Simulation summary

r²SCAN+rVV10 gives tetragonal CuRb5O2Te in P4/mmm a m_h* (ab plane) of 2.8 m0 and a c-axis hole effective mass of 26 m0.

r²SCAN predicts that CoSc7Cl12 in R-3 has a m_h* (ab plane) of 3.5 m0 and a c-axis hole effective mass of 4.6 m0.

r²SCAN+U predicts that monoclinic VKHSe2O7 in P21/m has a m_h* along b of 22 m0 and a hole effective mass at 3° from the a axis of 30 m0.

r²SCAN+rVV10 gives monoclinic CrTe3 in P21/c an effective hole mass parallel to a of 0.64 m0, a m_h* along b of 0.99 m0 and a hole effective mass perpendicular to the ab plane of 2.0 m0.

r²SCAN+rVV10 gives orthorhombic HfMnBa2Te5 in Cmc21 a c-axis hole effective mass of 0.81 m0, a m_h* along b of 1.2 m0 and an effective hole mass parallel to a of 1.9 m0.

r²SCAN+U gives trigonal CoKTeO6 in P312 a m_h* (ab plane) of 2.1 m0 and a c-axis hole effective mass of 6.9 m0.

r²SCAN+rVV10 predicts that Cs2LiScBi2 in Ibam has an effective hole mass parallel to a of 0.49 m0, a c-axis hole effective mass of 0.63 m0 and a m_h* along b of 17 m0.

r²SCAN predicts that orthorhombic Ta3La2O8S2 in Pnnm has a c-axis hole effective mass of 38 m0.

r²SCAN+rVV10 gives CsBS2 in R-3c a m_h* (ab plane) of 3.3 m0 and a c-axis hole effective mass of 8.1 m0.

r²SCAN+rVV10 gives monoclinic La2ICl5 in Pm a m_h* along b of 1.9 m0, a hole effective mass m_h* at 5° to the [101] axis of 2.6 m0 and a hole effective mass m_h* at 2° to the [10−1] axis of 9.1 m0.

r²SCAN+rVV10 predicts that orthorhombic HfZnBa2Te5 in Cmc21 has an effective hole mass parallel to a of 0.78 m0, a c-axis hole effective mass of 0.82 m0 and a m_h* along b of 1.0 m0.

r²SCAN+rVV10 gives monoclinic Sc2YTl3Se6 in C2/m a hole effective mass perpendicular to the ab plane of 0.14 m0, an effective hole mass parallel to a of 0.49 m0 and a m_h* along b of 0.49 m0.

r²SCAN+U gives triclinic Cr3Zn2O8 in P-1 a hole effective mass m_h* at 6° from [010] of 1.0 m0, a m* of holes at 7° from the normal to (100) of 2.1 m0 and an effective mass of holes at 24° to the ab-plane normal of 9.8 m0.

r²SCAN+rVV10 predicts that monoclinic CePb2NaS4 in P2/m has a m_h* along b of 26 m0.

r²SCAN+rVV10 predicts that triclinic C8H7BaNO5 in P-1 has a hole effective mass m_h* at 11° to the [011] axis of 14 m0, a hole effective mass m_h* at 25° to the [11−1] axis of 31 m0 and a hole effective mass m_h* at 8° to the [1−11] axis of 46 m0.

r²SCAN gives monoclinic YLaNa2O4 in P2/m a hole band mass in a direction inclined at 5° to [001] of 0.87 m0, a m_h* along b of 2.0 m0 and a m* of holes at 5° from the normal to (100) of 5.5 m0.

r²SCAN gives monoclinic GaK2F5 in C2/m a m_h* along b of 3.1 m0 and an effective mass of holes at 12° to the ab-plane normal of 42 m0.

r²SCAN+rVV10 gives monoclinic ErLiRbCl5 in C2/c a m_h* along b of 4.9 m0, a m* of holes at 2° from the normal to (100) of 5.7 m0 and a hole band mass in a direction inclined at 2° to [001] of 19 m0.

r²SCAN+rVV10 predicts that tetragonal NbRb2I5Cl in I4mm has a m_h* (ab plane) of 7.6 m0.

r²SCAN+rVV10 gives orthorhombic ZnDyRbTe3 in Cmcm an effective hole mass parallel to a of 0.18 m0, a c-axis hole effective mass of 1.5 m0 and a m_h* along b of 1.9 m0.

r²SCAN+rVV10 predicts that monoclinic InTlK2I4 in P2/m has an effective mass of holes at 12° to the ab-plane normal of 1.2 m0, a m_h* along b of 4.2 m0 and a hole effective mass at 12° from the a axis of 4.5 m0.

r²SCAN+rVV10 gives triclinic TiN3Cl3 in P-1 a hole mass 16° off the (010) normal of 3.5 m0, a hole effective mass at 28° from the a axis of 9.2 m0 and a hole band mass in a direction inclined at 16° to [001] of 11 m0.

r²SCAN+U predicts that monoclinic Mo2MnBa3O9 in C2 has an effective hole mass parallel to a of 1.5 m0, a m_h* along b of 3.4 m0 and a c-axis hole effective mass of 6.2 m0.

r²SCAN+rVV10 predicts that triclinic C11H9N3O in P-1 has a hole effective mass m_h* at 12° to the [1−1−1] axis of 5.2 m0, a hole effective mass at 25° from the a axis of 16 m0 and a hole effective mass m_h* at 22° from [010] of 18 m0.